Calculated properties

BaGe6N8 (Imm2)
functional: DFT (r2SCAN)
remark: signs depend on the cell's orientation
ions' part of the Pockels coefficient (r23): -1.13 pm/V
ions' part of the Pockels coefficient (r13): -1.10 pm/V
ions' part of the Pockels coefficient (r33): -0.30 pm/V
ions' part of the Pockels coefficient (r42): -0.42 pm/V
ions' part of the Pockels coefficient (r51): 0.14 pm/V

RbBe2(BO3)F2 (R32)
functional: DFT (r2SCAN)
remark: signs depend on the cell's orientation
ions' part of the Pockels coefficient (r11): -0.05 pm/V
ions' part of the Pockels coefficient (r41): 0.09 pm/V